DFT results

| Crystal | Space group | Method | Result |
|---|---|---|---|
| Rh2MnPb | Fm-3m | r2SCAN | unit-cell volume (16 atoms) 257.0 Å³; volume per atom 16.06 Å³ |
| La3Ni10H17 | P-31m | r2SCAN | unit-cell volume (30 atoms) 263.1 Å³; volume per atom 8.770 Å³ |